Computed values

At the LDA level, KRbAgRhF6 in F-43m shows a linear birefringence (e-ray index minus o-ray index) of 0.000.